Calculated properties

Within r2SCANh, LiCaN in Pnma is found to have a cell volume V (Z = 4) of 169.0 Å³.

InScSe2 in P6_3/mmc, #194 was studied in r2SCAN+rVV10, where its cell volume V (8 atoms) equals 199.1 Å³.

Li6Mg5In4Cl20 in P21/c was studied in r2SCAN+rVV10, where its cell volume V equals 1490 Å³ and its number of atoms in the cell equals 70.

Within PET-OMat-S (machine-learned potential), Hg3S4Te2Zn3 in P3m1, #156 is found to have a cell volume V (12 atoms) of 315.8 Å³.

Within r2SCAN+U, Ba4CrMn4O28P7 in P1, #1 is found to have a cell volume V (44 atoms) of 590.5 Å³.

Within r2SCAN+U, O3SbY in R-3, #148 is found to have a cell volume V (hexagonal axes) of 570.0 Å³ and a number of atoms in the cell of 30.

Mg3O5Zn2 in R-3m, #166 was studied in PET-MAD-S 1.6 (machine-learned potential), where its cell volume V (hexagonal axes) equals 284.0 Å³ and its number of formula units Z equals 3.

CNb2 in P-3m1, #164 was studied in HISS, where its cell volume V (Z = 1) equals 41.38 Å³ and its volume per atom equals 13.79 Å³.

Ba2Ca2Zn in I4/mmm was studied in r2SCAN meta-GGA, where its cell volume V equals 438.1 Å³ and its number of atoms in the cell equals 10.

Within r2SCAN meta-GGA, Y2VO4(AsO4) in I-4m2 is found to have a cell volume V of 317.0 Å³ and a number of formula units Z of 2.

TiAl2 in Pmmn was studied in HSE06 hybrid DFT, where its cell volume V equals 98.84 Å³ and its number of atoms in the cell equals 6.

Al9Pt2 in P2_1/c, #14 was studied in DFT (PBEsol), where its cell volume V (22 atoms) equals 358.6 Å³.

CRu3Sc in Pm-3m, #221 was studied in HSE06 hybrid DFT, where its cell volume V equals 65.59 Å³ and its number of atoms in the cell equals 5.

Cd3S6Se2Zn5 in P3m1, #156 was studied in r2SCAN meta-GGA, where its cell volume V equals 358.8 Å³ and its number of formula units Z equals 1.

Within DFT (PBE), Co7Pd3 in P3m1 is found to have a cell volume V of 124.2 Å³ and a number of atoms in the cell of 10.

MoN6Nb2Zr3 in P3m1, #156 was studied in MACE-MPA-0 (machine-learned potential), where its cell volume V equals 137.0 Å³, its number of formula units Z equals 1 and its volume per atom equals 11.42 Å³.